Computed values

CaPtCuGe2 (I-4m2)
functional: r²SCAN
unscreened free-carrier plasma energy ħω_p: 5.62 eV
smallest principal value of unscreened ħω_p: 5.36 eV
energy of the lowest plasmon mode: 15.17 eV
LSPR quality factor −ε′/ε″ (λ = 633 nm): 0.30
solar absorptance of an opaque sample: 40 %
daylight transmittance of a 10 nm film: 50 %